First-principles data

Q: What does r²SCAN+rVV10 shifted to the HSE06 gap give for Sr<sub>2</sub>SeCl<sub>2</sub> (space group R-3m, no. 166)?
A: The E<sub>onset</sub> (direct absorption, α = 1/μm) is 4.74 eV, the theoretical excess of the optical onset over the energy gap is 0.30 eV, the E<sub>onset</sub> (direct absorption, α = 10/μm) is 4.81 eV, the absorption coefficient at 589 nm from direct transitions is 0.00 per μm and the ideal solar cell efficiency for a 0.5 μm thick absorber with direct absorption only is 0.0 %.

Task: estimate the r²SCAN shifted to the HSE06 gap result for InYNa<sub>2</sub>O<sub>4</sub> (space group P2/m, no. 10).
Answer: E<sub>onset</sub> (direct absorption, α = 1/μm) 4.24 eV, theoretical excess of the optical onset over the energy gap 0.13 eV, E<sub>onset</sub> (direct absorption, α = 10/μm) 5.11 eV, absorption coefficient at 589 nm from direct transitions 0.00 per μm and ideal solar cell efficiency for a 0.5 μm thick absorber with direct absorption only 0.0 %

Q: What does r²SCAN+rVV10 shifted to the HSE06 gap give for MgCsAsCl<sub>6</sub> (space group P312, no. 149)?
A: The E<sub>onset</sub> (direct absorption, α = 1/μm) is 4.59 eV, the theoretical excess of the optical onset over the energy gap is 0.05 eV, the E<sub>onset</sub> (direct absorption, α = 10/μm) is 4.60 eV, the absorption coefficient at 589 nm from direct transitions is 0.00 per μm and the ideal solar cell efficiency for a 0.5 μm thick absorber with direct absorption only is 0.0 %.

Task: estimate the r²SCAN+rVV10 shifted to the HSE06 gap result for C<sub>10</sub>H<sub>6</sub>N<sub>2</sub>O<sub>4</sub> (space group C2/c, no. 15).
Answer: E<sub>onset</sub> (direct absorption, α = 1/μm) 3.43 eV, theoretical excess of the optical onset over the energy gap 0.01 eV, E<sub>onset</sub> (direct absorption, α = 10/μm) 3.69 eV, absorption coefficient at 589 nm from direct transitions 0.00 per μm and ideal solar cell efficiency for a 0.5 μm thick absorber with direct absorption only 1.5 %

Task: estimate the r²SCAN+rVV10 shifted to the HSE06 gap result for CdRb<sub>2</sub>I<sub>2</sub>Cl<sub>2</sub> (space group I4/mmm, no. 139).
Answer: E<sub>onset</sub> (direct absorption, α = 1/μm) 3.60 eV, theoretical excess of the optical onset over the energy gap 0.21 eV, E<sub>onset</sub> (direct absorption, α = 10/μm) 4.52 eV, absorption coefficient at 589 nm from direct transitions 0.00 per μm and ideal solar cell efficiency for a 0.5 μm thick absorber with direct absorption only 1.1 %

Task: estimate the r²SCAN+U shifted to the HSE06 gap result for CoTiWO6 (space group P-31c).
Answer: E<sub>onset</sub> (direct absorption, α = 1/μm) 3.67 eV, theoretical excess of the optical onset over the energy gap 0.07 eV, E<sub>onset</sub> (direct absorption, α = 10/μm) 3.84 eV, absorption coefficient at 589 nm from direct transitions 0.00 per μm and ideal solar cell efficiency for a 0.5 μm thick absorber with direct absorption only 0.7 %

Q: What does r²SCAN+rVV10 shifted to the HSE06 gap give for C<sub>11</sub>H<sub>12</sub>O<sub>5</sub>N<sub>2</sub> (space group P1, no. 1)?
A: The E<sub>onset</sub> (direct absorption, α = 1/μm) is 3.73 eV, the theoretical excess of the optical onset over the energy gap is 0.04 eV, the E<sub>onset</sub> (direct absorption, α = 10/μm) is 3.78 eV, the absorption coefficient at 589 nm from direct transitions is 0.00 per μm and the ideal solar cell efficiency for a 0.5 μm thick absorber with direct absorption only is 0.4 %.

Q: What does r²SCAN+rVV10 shifted to the HSE06 gap give for Tl2Ca3F8 (space group C2/m)?
A: The E<sub>onset</sub> (direct absorption, α = 1/μm) is 5.98 eV, the theoretical excess of the optical onset over the energy gap is 0.15 eV, the E<sub>onset</sub> (direct absorption, α = 10/μm) is 6.01 eV, the absorption coefficient at 589 nm from direct transitions is 0.00 per μm and the ideal solar cell efficiency for a 0.5 μm thick absorber with direct absorption only is 0.0 %.

Q: What does r²SCAN+rVV10 shifted to the HSE06 gap give for C<sub>14</sub>H<sub>17</sub>NO<sub>2</sub> (space group P2<sub>1</sub>, no. 4)?
A: The E<sub>onset</sub> (direct absorption, α = 1/μm) is 5.59 eV, the theoretical excess of the optical onset over the energy gap is 0.05 eV, the E<sub>onset</sub> (direct absorption, α = 10/μm) is 5.66 eV, the absorption coefficient at 589 nm from direct transitions is 0.00 per μm and the ideal solar cell efficiency for a 0.5 μm thick absorber with direct absorption only is 0.0 %.

Task: estimate the r²SCAN shifted to the HSE06 gap result for Er2CuGe4O12 (space group P-1) (remark: 4f levels left out).
Answer: E<sub>onset</sub> (direct absorption, α = 1/μm) 5.34 eV, theoretical excess of the optical onset over the energy gap 1.04 eV, E<sub>onset</sub> (direct absorption, α = 10/μm) 5.89 eV, absorption coefficient at 589 nm from direct transitions 0.00 per μm and ideal solar cell efficiency for a 0.5 μm thick absorber with direct absorption only 0.0 %

Q: What does r²SCAN shifted to the HSE06 gap give for Na<sub>3</sub>Rb<sub>2</sub>H<sub>5</sub> (space group C2/m, no. 12)?
A: The E<sub>onset</sub> (direct absorption, α = 1/μm) is 4.47 eV, the theoretical excess of the optical onset over the energy gap is 0.29 eV, the E<sub>onset</sub> (direct absorption, α = 10/μm) is 4.86 eV, the absorption coefficient at 589 nm from direct transitions is 0.00 per μm and the ideal solar cell efficiency for a 0.5 μm thick absorber with direct absorption only is 0.0 %.

Task: estimate the r²SCAN+U+rVV10 shifted to the HSE06 gap result for Sn<sub>2</sub>CrRbCl<sub>8</sub> (space group P-1, no. 2).
Answer: E<sub>onset</sub> (direct absorption, α = 1/μm) 3.22 eV, theoretical excess of the optical onset over the energy gap 0.32 eV, E<sub>onset</sub> (direct absorption, α = 10/μm) 4.51 eV, absorption coefficient at 589 nm from direct transitions 0.00 per μm and ideal solar cell efficiency for a 0.5 μm thick absorber with direct absorption only 1.8 %